Simulation summary

formula  space group  case  theory  remark  result
La3N6TaY2  C2/m, monoclinic  -  DFT-r2SCAN  -  absorption of a small sphere in water (400 to 700 nm) 10 μm²/μm³; absorption of a small sphere in water (700 to 1350 nm) 23 μm²/μm³
FrLi3S2  P-3m1, trigonal  -2% (10-10) biaxial strain  HSE06+BSE  -  binding energy of the lowest direct exciton 0.911 eV; refractive index at 589 nm with excitons 2.115
Mo3Si on diamond(110)  -  -  DFT-r2SCAN  -  interface energy 4.20 J/m²
Au2SSnTe2  Cmc21, orthorhombic  -  r2SCAN+rVV10  -  density 7.66 g/cm³; energy above competing phases 188 meV/atom; cohesive energy 3.20 eV/atom
magnesium tetraborate  Cmcm, orthorhombic  -  DFT-r2SCAN  -  mean phonon frequency (Mg) 324 cm-1; mean phonon frequency (B) 847 cm-1; mean phonon frequency (O) 618 cm-1
Al3CoZr  Pnma, orthorhombic  -  DFT-r2SCAN  -  mean Bader basin volume (Zr) 16.9 Å³; mean Bader basin volume (Co) 28.9 Å³; mean Bader basin volume (Al) 11.1 Å³
FeO12Tc3  R3c, rhombohedral  -  DFT-r2SCAN  -  volume 18 Å³/atom
NiMnCl4  P2/m  -  r2SCAN+U+rVV10  -  formation energy -1.3 eV/atom
NW7  C2/m, monoclinic  (001) facet  DFT-r2SCAN  -  surface energy 2.0 J/m2
AmTi2O6  C2/m  -  DFT-r2SCAN  -  sizes of spin moments (with spin-orbit coupling, Am) 4.41 μB
BaO4Sc2  Cmcm, orthorhombic  -  DFT-r2SCAN  -  mean Bader charge (Ba) 1.51 e; mean Bader charge (Sc) 2.06 e; mean Bader charge (O) -1.41 e
beta-iron monoboride  -  -  r2SCAN+DMFT at 600 K with a fixed double counting  -  magnetic ions' share of the states at the poorer edge of the gap by DMFT, taken as 0 if there is no gap or a wide band sets it 0.00 %
Ce2KSe3  P63/mmc, hexagonal  -  r2SCAN+rVV10  -  band centre from the Fermi level (filled shells, Se 4p) -3.66 eV
IrNi4Pd  P4/mmm, tetragonal  -  DFT-r2SCAN  -  field gradient Vzz (Pd) 2.21 ×10²¹ V/m²; field gradient's asymmetry (Pd) 0.00; quadrupole coupling size (Pd) 35.3 MHz; highest NQR line (Pd) 10.6 MHz
GaPd2Y  Pnma, orthorhombic  neutral Ga vacancy (V_{Ga}), Ga-rich growth conditions  DFT-r2SCAN  -  unrelaxed formation energy 2.35 eV; change of net moment 0.0 μB
InNi2Sn  Pmm2, orthorhombic  -  DFT-r2SCAN  -  width of hyperbolic range 0.00 eV; mean interband ε2 from 800 to 2500 nm 32
Cs3Pb2PaS6  C2/m  -  r2SCAN+rVV10  -  nearest neighbours (Pa–S) 2.67 Å; nearest neighbours (Pb–S) 2.97 Å; nearest neighbours (Cs–S) 3.41 Å
Ba3AgTe2O9  P-3m1  -  DFT-r2SCAN  -  electrons per atom (filled shells, Ag 4d) 9.7; band centre from the Fermi level (filled shells, Ag 4d) -2.80 eV; electrons per atom (filled shells, Ba 5p) 5.9; band centre from the Fermi level (filled shells, Ba 5p) -12.65 eV; electrons per atom (filled shells, Te 5s) 1.0; band centre from the Fermi level (filled shells, Te 5s) -10.01 eV
Au2Na  Fd-3m, cubic  -  PBEsol with spin–orbit coupling  -  plasma energy 5.4 eV; root mean square Fermi speed 0.93 ×10⁶ m/s; coupling weighted logarithmic mean phonon energy 8.6 meV; coupling weighted root mean square phonon energy 10 meV; lambda times mean square phonon energy 25 meV²; phonon energy below which half of lambda lies 8.0 meV
In2MnHf2S6  C2/m  -  MACE-MPA-0 (machine-learned potential)  without LO-TO splitting  highest zone-center phonon frequency 310 cm-1
strontium zinc oxysulfide  Cmc21, orthorhombic  -  DFT-r2SCAN  -  field gradient Vzz (S) 5.30 ×10²¹ V/m²; field gradient's asymmetry (S) 0.99; quadrupole coupling size (S) 8.90 MHz; highest NQR line (S) 5.13 MHz
MnO4Rb2Sn  I-4, tetragonal  -  r2SCAN+U shifted to the HSE06 gap  -  refractive index at long wavelengths 1.79; electronic permittivity 3.19; refractive index at 589 nm 1.86; birefringence at long wavelengths 0.029; birefringence at 589 nm 0.014; onset of direct absorption at 1 per μm 2.41 eV
AlAsIn2P2  P3m1, trigonal  -3% (0001) biaxial strain  DFT-PBEsol  -  lowest optical phonon at the zone centre (negative if imaginary) 45.89 cm⁻¹; mean lattice thermal conductivity at 300 K 27.32 W/(m K); lattice thermal conductivity across the c axis at 300 K 28.73 W/(m K); lattice thermal conductivity along the c axis at 300 K 24.51 W/(m K); mean lattice thermal conductivity at 300 K with a single isotope of each element 27.39 W/(m K)
Ge3La2MnPd4  P-4m2, tetragonal  -  DFT-r2SCAN  -  plasma frequency 2.83 eV; rms Fermi velocity 3.85 ×10⁵ m/s; resistivity times mean free path 25.4 ×10⁻¹⁶ Ω m²; lowest plasma frequency 1.67 eV; highest plasma frequency 3.25 eV; resistivity times mean free path along best axis 19.6 ×10⁻¹⁶ Ω m²